First-principles data

[r2SCAN-L] K2HfTeO6 (Fm-3m), -2.4% uniaxial strain along [001]: E(ε) − E(0) = 9.533 meV atom⁻¹, uniaxial stress σ (positive in tension) = -9.775 GPa
[PET-OMAD-S (machine-learned potential)] CuAuSn (I4/mmm), +0.5% biaxial strain in the (001) plane: E(ε) − E(0) = 0.371 meV atom⁻¹, average in-plane stress (σxx + σyy)/2 (tensile > 0) = 0.636 GPa
[r2SCAN+D3(BJ)] LiI (P-3m1), -1% uniaxial strain along [1-100]: E(ε) − E(0) = 0.117 meV atom⁻¹, uniaxial stress σ (positive in tension) = -0.116 GPa
[PBEsol] Pt5Cu2Al7 (Cmmm), (001)-plane biaxial strain: -1.6% (remark: doubtful): E(ε) − E(0) = 4.417 meV atom⁻¹
[GFN1-xTB (tight binding)] In3Al2P4Sb (R3m), +4.5% (0001) biaxial strain, out-of-plane dimension fixed: E(ε) − E(0) = 40.49 meV atom⁻¹, average in-plane stress (σxx + σyy)/2 (tensile > 0) = 5.283 GPa
[LDA] NaSbSe2 (R-3m), (11-20)-plane biaxial strain: +1.5%: E(ε) − E(0) = 2.756 meV atom⁻¹, average in-plane stress (σxx + σyy)/2 (tensile > 0) = 1.197 GPa
[PBEsol] rhombohedral LAO, +2% (10-10) biaxial strain, out-of-plane dimension fixed: E(ε) − E(0) = 10.76 meV atom⁻¹, average in-plane stress (σxx + σyy)/2 (tensile > 0) = 8.042 GPa
[PET-MAD-S 1.6+D3(BJ) (machine-learned potential)] Bi2Sb2S3Te3 (R-3m), strained +4.5% in shear between [1-100] and [0001]: E(ε) − E(0) = 3.818 meV atom⁻¹, shearing stress (τ) = 0.929 GPa
[MACE-MPA-0 (machine-learned potential)] TaPd2 (Cmcm), +1.6% biaxial strain in the (001) plane (remark: doubtful): E(ε) − E(0) = 11.20 meV atom⁻¹, average in-plane stress (σxx + σyy)/2 (tensile > 0) = 6.710 GPa
[PBEsol] C (Fd-3m), -1.2% biaxial strain in the (110) plane: E(ε) − E(0) = 6.962 meV atom⁻¹, average in-plane stress (σxx + σyy)/2 (tensile > 0) = -15.77 GPa
[r2SCAN] ZnPbF6 (R-3), +3% uniaxial deformation along [1-100]: E(ε) − E(0) = 1.092 meV atom⁻¹, uniaxial stress σ (positive in tension) = 0.817 GPa
[r2SCAN] rhombohedral ScCuO2, (11-20)-plane biaxial strain: +4.5%: E(ε) − E(0) = 50.47 meV atom⁻¹, average in-plane stress (σxx + σyy)/2 (tensile > 0) = 13.56 GPa
[PET-OMat-S (machine-learned potential)] HfZrSi2O8 (I-4), -2.4% biaxial strain in the (001) plane: E(ε) − E(0) = 18.09 meV atom⁻¹, average in-plane stress (σxx + σyy)/2 (tensile > 0) = -12.35 GPa
[r2SCAN] NbRuFeIn (F-43m), (001)-plane biaxial strain: +1.5%: E(ε) − E(0) = 7.724 meV atom⁻¹, average in-plane stress (σxx + σyy)/2 (tensile > 0) = 5.382 GPa
[PET-MAD-S 1.6 (machine-learned potential)] BaSrAg2Au2Sn2Se8 (P2), (001)-plane biaxial strain: +2%: E(ε) − E(0) = 2.860 meV atom⁻¹, average in-plane stress (σxx + σyy)/2 (tensile > 0) = 0.820 GPa
[HSE06] InGa2 (I4/mmm), +3% uniaxial deformation along [100] (remark: doubtful: differences from other cells or methods may come from unequal k-meshes, smearings or other settings): E(ε) − E(0) = -1.593 meV atom⁻¹, uniaxial stress σ (positive in tension) = -0.954 GPa